First-principles data

crystal; symmetry; functional; remark; result
tetragonal Ni-Sn compound Ni8Sn; I4/mmm; PBEsol; -; "cell volume 203.0 Å³; number of formula units Z 2"
Ag2CdSnSe4; I-42m; HISS; -; "cell volume 445.9 Å³; number of atoms in the cell 16"
orthorhombic Ta-Pt compound Ta3Pt2; Fmmm; EAM (force field); doubtful: it relaxed to a cell whose proportions differ from the given one's by over 8%; "cell volume 346.9 Å³; number of atoms in the cell 20"
K2AuInCl6; Fm-3m; r²SCAN; -; "cell volume 1117 Å³; number of formula units Z 4; volume per atom 27.94 Å³"
cubic Gd-Zn-In compound Gd2ZnIn; Fm-3m; PBE; -; cell volume (Z = 4) 412.5 Å³
cubic lithium platinum zinc antimonide LiPtZnSb; F-43m; r²SCAN; -; "cell volume (16 atoms) 267.2 Å³; volume per atom 16.70 Å³"
Cd2ZnS2Te; I-4m2; SevenNet-l3i5 (machine-learned potential); -; "cell volume 324.0 Å³; number of formula units Z 2"
Y3Mg2Ag; P4/mmm; r²SCAN; -; "cell volume (6 atoms) 157.9 Å³; volume per atom 26.32 Å³"
orthorhombic molybdenum nitride Mo4N3; Imm2; r²SCAN+rVV10; -; "cell volume (Z = 2) 155.4 Å³; volume per atom 11.10 Å³"
TiMoRe2; Fm-3m; PBE; -; "cell volume 244.0 Å³; number of formula units Z 4; volume per atom 15.25 Å³"
Zn4Al5; I4/mmm; r²SCAN; -; "cell volume (18 atoms) 276.8 Å³; volume per atom 15.38 Å³"
ZnGa2Se4; P-42m; PET-OMat-S (machine-learned potential); -; "cell volume (Z = 1) 174.2 Å³; volume per atom 24.88 Å³"